Simulation summary

We ran DFT-LDA on RuCuAl2 in Cmme and found that its cell volume is 205.1 Å³ and its number of atoms in the cell is 16.
We ran DFT (PBEsol) on zinc-blende AlAs and found that its cell volume is 183.7 Å³ and its number of formula units Z is 4.
When Li3Sr2Bi in R-3m is calculated with r²SCAN+rVV10, the cell volume (hexagonal axes) is 534.2 Å³ and the number of atoms in the cell is 18.
We ran DFT (PBEsol) on Pd in Fm-3m and found that its cell volume (4 atoms) is 58.11 Å³.
When MnPd11 in Immm is calculated with DFT (PBEsol) (remark: not the ground state), the cell volume is 347.2 Å³ and the number of formula units Z is 2.
When Al2B4N3P3 in P3m1 is calculated with rev-vdW-DF2, the cell volume is 143.6 Å³ and the number of atoms in the cell is 12.
We ran DFT-LDA on Sr2PtZnN in P4/mmm and found that its cell volume (5 atoms) is 105.4 Å³ and its volume per atom is 21.08 Å³.
When Ba3LaTe4 in Cmmm is calculated with r²SCAN+rVV10, the cell volume (16 atoms) is 642.1 Å³ and the volume per atom is 40.13 Å³.
When ZrCo2 in Fd-3m is calculated with r2SCAN meta-GGA, the cell volume is 319.8 Å³ and the number of formula units Z is 8.
When MgNb2Si in I4/mcm is calculated with r2SCAN meta-GGA, the cell volume is 541.1 Å³ and the number of atoms in the cell is 32.
When Li2PtO2 in Immm is calculated with r2SCAN meta-GGA, the cell volume is 104.4 Å³ and the number of formula units Z is 2.
When LaIrBeH2 in P6_3/mmc is calculated with r2SCAN meta-GGA, the cell volume is 132.5 Å³ and the number of formula units Z is 2.
When InGaAl2B2As6 in Pm is calculated with PET-OMat-S (machine-learned potential), the cell volume is 251.1 Å³ and the number of formula units Z is 1.
When GaAl3N4 in P3m1 is calculated with PET-OMat-S (machine-learned potential), the cell volume is 87.26 Å³ and the number of atoms in the cell is 8.
When Ca2Pd3Ga in R-3m is calculated with BEEF-vdW, the cell volume (hexagonal axes) is 356.3 Å³ and the number of formula units Z is 3.
We ran r2SCAN meta-GGA on Hg3STe2 in P1 and found that its cell volume is 370.4 Å³ and its number of atoms in the cell is 12.